Calculated properties

Sr4Ga3Ge (#25)
functional: r2SCAN meta-GGA
C44: 22.9 GPa
C55: 23.9 GPa
C66: 31.8 GPa

SrMgPdSn2 (#129)
functional: r2SCAN meta-GGA
C11: 97.8 GPa
C12: 24.0 GPa
C13: 48.7 GPa
C33: 94.0 GPa
C44: 30.8 GPa
C66: 24.2 GPa

tavorite LiFe(PO4)(OH)
functional: r2SCAN+U
C11: 187 GPa
C12: 54.3 GPa
C13: 40.1 GPa
C22: 208 GPa
C23: 65.6 GPa
C33: 150 GPa

Mg2CuGe2 (#12)
functional: r2SCAN meta-GGA
C44: 18.9 GPa
C55: 57.2 GPa
C66: 28.0 GPa
C15: 18.9 GPa
C25: 10.8 GPa
C35: -11.7 GPa